With HSE06, we obtain for Li$_{4}$Mn$_{3}$NbS$_{8}$ in R-3m a calculated VBM–CBM gap of 0.00 eV.
Calculations on KTlFeCl$_{5}$ in C2/c with HSE06 yield a calculated VBM–CBM gap of 2.73 eV.
Calculations on Co$_{6}$GeSi in P4/mmm with r2SCAN yield a calculated VBM–CBM gap of 0.00 eV.
With r2SCAN, we obtain for ScHf$_{3}$ in Imm2 a calculated VBM–CBM gap of 0.00 eV.
Calculations on CdI2-type NiO$_{2}$ (sheared by +3.6% between the [1-100] and [0001] axes) with HSE06+D3 yield a calculated VBM–CBM gap of 2.63 eV.
With DD-r2SCANH with spin-orbit coupling, we obtain for CaIn$_{2}$P$_{2}$ in P6$_{3}$/mmc a calculated VBM–CBM gap of 1.28 eV.
Calculations on HfZrTiSe$_{6}$ in P312 (+0.5% isotropic strain within the (0001) plane) with HSE06+D3 yield a calculated VBM–CBM gap of 0.77 eV.
Calculations on RbCl$_{5}$ in Cm with HSE06 yield a calculated VBM–CBM gap of 3.60 eV.
Calculations on Rb$_{3}$Np$_{2}$PuTe$_{6}$ in P-31m with HSE06 yield a calculated VBM–CBM gap of 1.96 eV.
With PBEsol+DMFT, we obtain for Mn$_{5}$Co$_{6}$Si in Immm (+1.5% isotropic strain within the (001) plane) a calculated VBM–CBM gap of 0.00 eV.
Calculations on MnBe$_{2}$Si in R3m with r2SCAN yield a calculated VBM–CBM gap of 0.00 eV.
Calculations on BaGa$_{2}$Te$_{4}$ in P4/nbm with HISS yield a calculated VBM–CBM gap of 1.53 eV.